First-principles data

1. YKCs₂Cl₆ (space group Fm3̄m): r2SCAN net moment per formula unit 0.00 μB
2. Ba₃Se₄I₂ (space group C2/c): r²SCAN+rVV10 magnetic moment per formula unit 0.00 μB
3. inverse Heusler Mn2RuSn (space group F-43m): LDA (remark: doubtful; other calculations of this phase find no net moment) net moment 2.03 μB/formula unit
4. AlCa₃Na₃Sb₄ (space group P6₃mc): r²SCAN+rVV10 magnetic moment per formula unit 0.00 μB
5. CuSrCl₄ (space group I4/mcm): LDA (remark: not the ground state) magnetic moment per formula unit 0.00 μB
6. RhTbSi₃ (space group I4mm): r2SCAN (remark: 4f moments left out) total magnetic moment 0.00 μB per formula unit
7. orthorhombic Ni₃La₄O₁₀ (space group Cmce): PBEsol (remark: in its own antiferromagnetic order) net magnetic moment per formula unit 0.00 μB
8. AuPt₂CuO₆ (space group Cmmm): r²SCAN+U (remark: the magnetic order is undecided) total spin moment per formula unit 0.56 μB
9. AlBiBa₂O₆ (space group R3̄m): r2SCAN total magnetic moment per formula unit 0.00 μB
10. Fe₂SrS₃ (space group Pm): r2SCAN total magnetic moment 0.00 μB/formula unit
11. Bi₂AuRh₂Cs₂ (space group I4/mmm): r2SCAN magnetic moment 0.00 μB per formula unit
12. PtCrSb2 (space group P-3m1): PBE (remark: another spin order may be lower) total spin moment 3.42 μB per formula unit
13. LaRu2FeO6 (space group R3): r2SCAN (remark: another spin order may be lower) magnetic moment 7.0 μB per formula unit
14. Pt2IrO4 (space group P42/mmc): r2SCAN magnetic moment 1.25 μB per formula unit
15. Zn₅Mn (space group P6̄2m): r2SCAN (remark: the magnetic order is undecided) net magnetic moment per formula unit 3.83 μB
16. RuCo₇ (space group Im3̄m): PBEsol (remark: another spin order may be lower) total magnetic moment 13.54 μB/formula unit
17. PtSbS (space group P213): rev-vdW-DF2 total magnetic moment 0.00 μB per formula unit
18. IrAl₄ScBa₆O₁₅ (space group Pc): r2SCAN total magnetic moment 0.00 μB per formula unit
19. CaF2-type NiSi₂: r2SCAN net magnetic moment per formula unit 0.00 μB
20. Bi₃Li₃Si₂O₁₀ (space group Pc): r2SCAN total spin moment per formula unit 0.00 μB
21. Mn2PtNi6 (space group C2/m): LDA (VWN) (remark: another spin order may be lower) magnetic moment 9.39 μB/formula unit
22. CuLaP (space group P6₃/mmc): r2SCAN net moment per formula unit 0.00 μB
23. Rb2ReO2F4 (space group C2/m): r2SCAN total spin moment 0.00 μB per formula unit
24. W₃O₈ (space group P2/c): r²SCAN+U net moment per formula unit 0.00 μB